First-principles data

With r²SCAN+rVV10, we obtain for NH4In4IBr4 in P-4 a unit cell volume (14 atoms) of 321.4 Å³. Calculations on NaCaAs in F-43m with SCAN yield a unit cell volume (Z = 4) of 330.5 Å³. With DFT-PBE, we obtain for silver copper chromium chloride (AgCu2CrCl6) in R-3 a unit cell volume (hexagonal axes, 30 atoms) of 653.1 Å³. Calculations on TlCuTiS3 in Cmcm with DFT-r2SCAN yield a unit cell volume of 481.2 Å³ and a number of atoms in the cell of 24.